| Compound | Symmetry | Theory | Result |
|---|---|---|---|
| C12H24Br2CaN6O7 | C2, No. 5 | DFT (r2SCAN) | refractive index for light polarized at θ = 32° from z and φ = 0° from x 1.542; n (E ∥ b) 1.629; refractive index for light polarized at θ = 58° from z and φ = 180° from x 1.655 |
| TlAgMn2Br8 | P-3, No. 147 | r2SCAN+U+rVV10 | J_s 0.26 T; spin polarisation P(E_F) 100 % |